First-principles data

Co₂TaGa [Fm3̄m]; r²SCAN; plasma frequency 3.27 eV; root-mean-square Fermi velocity 5.37 ×10⁵ m/s; ρ_0λ product 25.1 ×10⁻¹⁶ Ω m²; degree of transport spin polarisation 100 %
Ti₃GaC₂ MAX phase; r²SCAN; plasma frequency 3.60 eV; root-mean-square Fermi velocity 4.71 ×10⁵ m/s; ρ_0λ product 18.4 ×10⁻¹⁶ Ω m²; plasma frequency along the direction where it is lowest 1.85 eV; Drude plasma energy (maximum over directions) 4.21 eV; ρλ product along the best axis 13.6 ×10⁻¹⁶ Ω m²